DFT results

* tetragonal Nb5Ge3: RPBE enthalpy of formation -0.47 eV/atom